Calculated properties

r²SCAN run on V3AsO9 (space group Cc) finished: C46 = 3.1 GPa
r²SCAN run on Sc3MgN (space group Cm) finished: C11 = 136 GPa, C12 = 29.3 GPa, C13 = 27.8 GPa, C22 = 160 GPa, C23 = 55.2 GPa, C33 = 152 GPa
r²SCAN run on ordered Mg0.5Cd0.5S (space group P1) finished: C24 = 2.0 GPa, C25 = 3.6 GPa, C26 = 1.5 GPa, C34 = 1.9 GPa, C35 = -5.9 GPa, C36 = 2.2 GPa
r2SCAN+rVV10 run on La6Se5 (space group C2/m) finished: C46 = 18.5 GPa